First-principles data

1. InAl3Te4 [P63mc]: r2SCAN+rVV10 Cv (T = 50 K) 78.4 J/(mol K), Cv (T = 100 K) 128.8 J/(mol K), Cv (T = 200 K) 172.0 J/(mol K), Cv (T = 298 K) 185.6 J/(mol K), Cv (T = 600 K) 196.0 J/(mol K), Cv (T = 1000 K) 198.4 J/(mol K)
2. Pb3(PO4)2 [C2/c]: r²SCAN Cv (T = 50 K) 82 J/(mol K), Cv (T = 100 K) 136 J/(mol K), Cv (T = 200 K) 196 J/(mol K), Cv (T = 298 K) 234 J/(mol K), Cv (T = 600 K) 290 J/(mol K), Cv (T = 1000 K) 311 J/(mol K) [observed: heat capacity 61.25 cal/(mol K) (298 K)]
3. Cu2NiO4 [C2/c]: r2SCAN+U Cv (T = 50 K) 14.7 J/(mol K), Cv (T = 100 K) 49.0 J/(mol K), Cv (T = 200 K) 101.5 J/(mol K), Cv (T = 298 K) 130.9 J/(mol K), Cv (T = 600 K) 161.0 J/(mol K), Cv (T = 1000 K) 169.4 J/(mol K)
4. CoCrF6 [P-1]: r2SCAN+U Cv (T = 50 K) 20.8 J/(mol K), Cv (T = 100 K) 68.0 J/(mol K), Cv (T = 200 K) 132.0 J/(mol K), Cv (T = 298 K) 161.6 J/(mol K), Cv (T = 600 K) 188.8 J/(mol K), Cv (T = 1000 K) 195.2 J/(mol K)